First-principles data

Ba2Pt2Pd2P3 in I-4m2 / OFR2 / cell volume V: 358.8 Å³ / number of formula units Z: 2